Calculated properties

With MACE-MPA-0 (machine-learned potential), we obtain for AlMg2Pd [P6_3/mmc, #194] a unit cell volume of 145.6 Å³ and a number of atoms in the cell of 8.